Simulation summary

According to DFT-PBEsol, monoclinic ordered In2S2Se0.5Te0.5 (space group C2/m) has a mean distance from the In site to its 5 nearest neighbours of 2.745 Å.